Compound & Space group & Case & Method & Remark & Energy difference ΔE with respect to the unstrained lattice [meV/atom] & Shear stress τ [GPa] \\
\hline
CaSn2Se3 & Immm, #71 & +0.75% shear strain between [001] and [010] & r²SCAN & doubtful: the cell may not be fully relaxed & 0.086 & 0.141 \\